DFT results

Within r2SCAN+DMFT at 600 K with a fixed double counting, cubic Ti7MnC8 (Fm-3m) (double counting: fixed, bands: r2scan, kelvin: 600) is found to have a minimum of the magnetic-ion character at the VBM and at the CBM (DMFT, 0 if gapless or if the gap is set by a wide band) of 0.00 %.
Within PBEsol+DMFT at 600 K with a fixed double counting, orthorhombic La2Pd3Cu2 (Cmcm) is found to have a minimum of the magnetic-ion character at the VBM and at the CBM (DMFT, 0 if gapless or if the gap is set by a wide band) of 0.00 %.
tetragonal Ni2Pd2PtAg (P4/mmm) (double counting: fixed, bands: pbesol, kelvin: 600) was studied in PBEsol+DMFT at 600 K with a fixed double counting, where its minimum of the magnetic-ion character at the VBM and at the CBM (DMFT, 0 if gapless or if the gap is set by a wide band) equals 0.00 %.
orthorhombic Pr2CoC (Immm) was studied in r2SCAN+DMFT at 600 K with a fixed double counting (remark: 4f levels left out), where its minimum of the magnetic-ion character at the VBM and at the CBM (DMFT, 0 if gapless or if the gap is set by a wide band) equals 0.00 %.
Within r2SCAN+DMFT at 600 K with a fixed double counting, cubic FeCo10B3 (Fm-3m) is found to have a minimum of the magnetic-ion character at the VBM and at the CBM (DMFT, 0 if gapless or if the gap is set by a wide band) of 0.00 % and a site-averaged persistent magnetic moment μ_Fe in DMFT of 2.36 μ_B.
Within PBEsol+DMFT at 600 K with a fixed double counting, hexagonal Nb2Mn3Ni (P63/mmc) is found to have a minimum of the magnetic-ion character at the VBM and at the CBM (DMFT, 0 if gapless or if the gap is set by a wide band) of 0.00 %.
Within PBEsol+DMFT at 600 K with a fixed double counting, tetragonal ErCrCoSi2 (P4/nmm) (remark: 4f levels left out) is found to have a minimum of the magnetic-ion character at the VBM and at the CBM (DMFT, 0 if gapless or if the gap is set by a wide band) of 0.00 %.
Within r2SCAN+DMFT at 600 K with U = 9 eV, orthorhombic InCrO4 (Cmcm) (u: 9.0, double counting: following, bands: r2scan, kelvin: 600) is found to have a minimum of the magnetic-ion character at the VBM and at the CBM (DMFT, 0 if gapless or if the gap is set by a wide band) of 0.00 %.
hexagonal Mn6Si2B (P-62m) was studied in PBEsol+DMFT at 600 K with a fixed double counting, where its minimum of the magnetic-ion character at the VBM and at the CBM (DMFT, 0 if gapless or if the gap is set by a wide band) equals 0.00 % and its site-averaged persistent magnetic moment μ_Mn in DMFT equals 2.02 μ_B.
Within PBEsol+DMFT at 600 K with a fixed double counting, monoclinic Zr4CrCo3As4 (Pm) (double counting: fixed, bands: pbesol, kelvin: 600) is found to have a minimum of the magnetic-ion character at the VBM and at the CBM (DMFT, 0 if gapless or if the gap is set by a wide band) of 0.00 %.
Within PBEsol+DMFT at 600 K with J = 0.41 eV and a fixed double counting, cubic NbFe2 (Fd-3m) (j: 0.41, double counting: fixed, bands: pbesol, kelvin: 600) is found to have a minimum of the magnetic-ion character at the VBM and at the CBM (DMFT, 0 if gapless or if the gap is set by a wide band) of 0.00 %.
hexagonal ScFeGe (P-62m) was studied in r2SCAN+DMFT at 600 K with a fixed double counting, where its minimum of the magnetic-ion character at the VBM and at the CBM (DMFT, 0 if gapless or if the gap is set by a wide band) equals 0.00 %.
FePd3Ge4 (Pm) (double counting: fixed, bands: r2scan, kelvin: 600) was studied in r2SCAN+DMFT at 600 K with a fixed double counting, where its minimum of the magnetic-ion character at the VBM and at the CBM (DMFT, 0 if gapless or if the gap is set by a wide band) equals 0.00 %.
Within r2SCAN+DMFT at 600 K, rhombohedral Ba3Ru2O9 (R-3c) is found to have a minimum of the magnetic-ion character at the VBM and at the CBM (DMFT, 0 if gapless or if the gap is set by a wide band) of 0.00 %.
Within PBEsol+DMFT at 600 K with a fixed double counting, C15 LuCo2 is found to have a minimum of the magnetic-ion character at the VBM and at the CBM (DMFT, 0 if gapless or if the gap is set by a wide band) of 0.00 %.
Within PBEsol+DMFT at 600 K with J = 0.54 eV and a fixed double counting, cubic CuV2S4 (Fd-3m) (j: 0.54, double counting: fixed, kelvin: 600) is found to have a minimum of the magnetic-ion character at the VBM and at the CBM (DMFT, 0 if gapless or if the gap is set by a wide band) of 0.00 %.
monoclinic MnAlB (C2/m) was studied in r2SCAN+DMFT at 600 K with a fixed double counting, where its minimum of the magnetic-ion character at the VBM and at the CBM (DMFT, 0 if gapless or if the gap is set by a wide band) equals 0.00 % and its site-averaged persistent magnetic moment μ_Mn in DMFT equals 0.14 μ_B.
Within PBEsol+DMFT at 600 K with a fixed double counting, Ca2NiZn2P3 (P63/mmc) is found to have a minimum of the magnetic-ion character at the VBM and at the CBM (DMFT, 0 if gapless or if the gap is set by a wide band) of 0.00 %.
KTiTe2 (R-3m) (double counting: fixed, bands: r2scan, kelvin: 600) was studied in r2SCAN+DMFT at 600 K with a fixed double counting, where its minimum of the magnetic-ion character at the VBM and at the CBM (DMFT, 0 if gapless or if the gap is set by a wide band) equals 0.00 %.
cubic FeRuAl2 (Fm-3m) (double counting: fixed, bands: r2scan, kelvin: 600) was studied in r2SCAN+DMFT at 600 K with a fixed double counting, where its minimum of the magnetic-ion character at the VBM and at the CBM (DMFT, 0 if gapless or if the gap is set by a wide band) equals 0.00 %.
Within r2SCAN+DMFT at 600 K with a fixed double counting, Mn5NiSi6 (P21) is found to have a minimum of the magnetic-ion character at the VBM and at the CBM (DMFT, 0 if gapless or if the gap is set by a wide band) of 0.00 %.
trigonal Ti6Ga2C (P-3m1) (double counting: fixed, bands: pbesol, kelvin: 600) was studied in PBEsol+DMFT at 600 K with a fixed double counting, where its minimum of the magnetic-ion character at the VBM and at the CBM (DMFT, 0 if gapless or if the gap is set by a wide band) equals 0.00 %.
Within r2SCAN+DMFT at 600 K, tetragonal CrTiN (P4/nmm) (double counting: following, bands: r2scan, kelvin: 600) is found to have a minimum of the magnetic-ion character at the VBM and at the CBM (DMFT, 0 if gapless or if the gap is set by a wide band) of 0.00 %.
Within PBEsol+DMFT at 600 K with a fixed double counting, tetragonal FePt2Be (I4/mmm) (double counting: fixed, bands: pbesol, kelvin: 600) is found to have a minimum of the magnetic-ion character at the VBM and at the CBM (DMFT, 0 if gapless or if the gap is set by a wide band) of 0.00 %.
monoclinic VNi2Sn2 (P21/c) (j: 0.32, double counting: fixed, bands: pbesol, kelvin: 600) was studied in PBEsol+DMFT at 600 K with J = 0.32 eV and a fixed double counting, where its minimum of the magnetic-ion character at the VBM and at the CBM (DMFT, 0 if gapless or if the gap is set by a wide band) equals 0.00 %.
tetragonal Ni3PdPt2 (P4/mmm) (double counting: fixed, kelvin: 600) was studied in PBEsol+DMFT at 600 K with a fixed double counting, where its minimum of the magnetic-ion character at the VBM and at the CBM (DMFT, 0 if gapless or if the gap is set by a wide band) equals 0.00 %.
Within r2SCAN+DMFT at 600 K with a fixed double counting, orthorhombic Li23PdTe12 (Pmm2) (double counting: fixed, bands: r2scan, kelvin: 600) is found to have a minimum of the magnetic-ion character at the VBM and at the CBM (DMFT, 0 if gapless or if the gap is set by a wide band) of 0.00 %.
Within PBEsol+DMFT at 600 K with a fixed double counting, tetragonal CuCrZrSe4 (P4122) (double counting: fixed, bands: pbesol, kelvin: 600) is found to have a minimum of the magnetic-ion character at the VBM and at the CBM (DMFT, 0 if gapless or if the gap is set by a wide band) of 8 %.
Within PBEsol+DMFT at 600 K, tetragonal Co2GeS4 (I-42m) (double counting: following, bands: pbesol, kelvin: 600) is found to have a minimum of the magnetic-ion character at the VBM and at the CBM (DMFT, 0 if gapless or if the gap is set by a wide band) of 62 %.
Within r2SCAN+DMFT at 600 K, Sr9LaNi5O20 (I4) (double counting: following, kelvin: 600) is found to have a minimum of the magnetic-ion character at the VBM and at the CBM (DMFT, 0 if gapless or if the gap is set by a wide band) of 0.00 %.
tetragonal NbCo2 (I4/mmm) (double counting: fixed, bands: r2scan, kelvin: 300) was studied in r2SCAN+DMFT at 300 K with a fixed double counting, where its minimum of the magnetic-ion character at the VBM and at the CBM (DMFT, 0 if gapless or if the gap is set by a wide band) equals 0.00 %.
Within r2SCAN+DMFT at 600 K with a fixed double counting, cubic Fe2CoGa (F-43m) is found to have a minimum of the magnetic-ion character at the VBM and at the CBM (DMFT, 0 if gapless or if the gap is set by a wide band) of 0.00 % and a site-averaged persistent magnetic moment μ_Fe in DMFT of 1.76 μ_B.